DFT (PBEsol) gives orthorhombic Ba2CuO3 (Immm) a density of states within about 0.4 eV of the Fermi level of 0.126 states/eV per atom.
DFT (r2SCAN) gives monoclinic Si13Ta20 (C2/c) a volume of 15.7 Å³/atom.
DFT (r2SCAN) gives monoclinic AgCu2F8 (P21/c) a hole mass (at 11° from the normal to the ab plane) of 9.0 m_e and a hole mass (along b) of 11 m_e.
DFT (r2SCAN) predicts that trigonal Cu2MoO3 (P3) has an energy of formation of -1.33 eV/atom.